[r2SCAN meta-GGA] Pb5Zr3Ti2O15 (space group Cm) (remark: signs depend on the cell's orientation): second-harmonic coefficient (d33) = -11.0 pm/V, second-harmonic coefficient (d12) = 4.85 pm/V, second-harmonic coefficient (d11) = -4.58 pm/V, second-harmonic coefficient (d31) = -4.34 pm/V, second-harmonic coefficient (d13) = 2.21 pm/V, second-harmonic coefficient (d32) = 0.02 pm/V
[r2SCAN meta-GGA] chalcopyrite CdSiAs2 (space group I-42d) (remark: signs depend on the cell's orientation): second-harmonic coefficient (d14) = 130 pm/V
[r2SCAN meta-GGA] AgCd2GaS4 (space group Pmn21) (remark: signs depend on the cell's orientation): second-harmonic coefficient (d33) = -13.3 pm/V, second-harmonic coefficient (d31) = 6.40 pm/V, second-harmonic coefficient (d32) = 6.26 pm/V
[r2SCAN meta-GGA] La4As2O4S5 (space group P1) (remark: signs depend on the cell's orientation): second-harmonic coefficient (d32) = -1.99 pm/V, second-harmonic coefficient (d33) = 1.36 pm/V, second-harmonic coefficient (d14) = 0.90 pm/V, second-harmonic coefficient (d16) = 0.56 pm/V
[r2SCAN meta-GGA] Sr6Sc2Al4O15 (space group C2) (remark: signs depend on the cell's orientation): second-harmonic coefficient (d22) = -0.70 pm/V, second-harmonic coefficient (d14) = -0.17 pm/V, second-harmonic coefficient (d23) = 0.16 pm/V, second-harmonic coefficient (d16) = -0.07 pm/V
[r2SCAN meta-GGA] GaS (space group R3m) (remark: signs depend on the cell's orientation): second-harmonic coefficient (d22) = 19.5 pm/V, second-harmonic coefficient (d33) = -1.62 pm/V, second-harmonic coefficient (d31) = -0.77 pm/V
[r2SCAN meta-GGA] ordered Mg0.5Cd0.5Te (space group P-4m2) (remark: signs depend on the cell's orientation): second-harmonic coefficient (d31) = -28.1 pm/V
[r2SCAN meta-GGA] Sn2Ru3Ta2 (space group R3m) (remark: signs depend on the cell's orientation): second-harmonic coefficient (d33) = 230 pm/V, second-harmonic coefficient (d31) = -56.4 pm/V, second-harmonic coefficient (d22) = 15.1 pm/V